Simulation summary

DFT (PBEsol) run on Ti3Bi2 (space group R-3m) finished: K_0 = 90 GPa
r2SCAN meta-GGA run on SrGaGeH (space group P3m1) finished: single-axis rms displacement u_rms (Sr, 0 K) = 0.044 Å, single-axis rms displacement u_rms (Ga, 0 K) = 0.043 Å, single-axis rms displacement u_rms (Ge, 0 K) = 0.043 Å, single-axis rms displacement u_rms (H, 0 K) = 0.135 Å
HSE06+D3(BJ) run on C₅H₅BO₄ (space group P2₁/c), +1.2% equibiaxial strain in (001) finished: computed minimum direct band gap = 3.733 eV, directionally averaged hole effective mass (harmonic mean) = 2.677 m₀
r²SCAN+rVV10 with HSE06 band edges run on Nb2PS10 (space group P21212), As on S's site, site 4c at 0.17 0.11 0.6, in the growth that favours it most finished: defect formation energy at the valence band maximum (q = +1) = 1.07 eV, defect formation energy at the valence band maximum (q = 0) = 1.37 eV, defect formation energy at the valence band maximum (q = -1) = 2.60 eV
r2SCAN meta-GGA run on Ba₄C₄F₂MgN₈ (space group P2₁/c), T/K = 300 finished: lattice thermal conductivity at a grain size of 100 nm = 1.2 W m-1 K-1, C_V per unit volume = 2.02 MJ/(m³ K)
HSE06+D3(BJ) run on SnReS4 (space group R3m) finished: mean atomic volume = 19.0 Å3/atom
r2SCAN meta-GGA run on CaPd₃Zn₂ (space group P6/mmm) finished: width of the photon-energy range with hyperbolic dispersion = 0.22 eV, avg. Im ε_inter for λ from 800 to 2500 nm = 18
r2SCAN meta-GGA run on ordered Cs₀.₈K₀.₂Au (space group P4/mmm) finished: E_hull = 12 meV atom⁻¹, E_coh = 2.42 eV per atom, density = 6.96 g/cc, E_form (SOC) = -0.290 eV per atom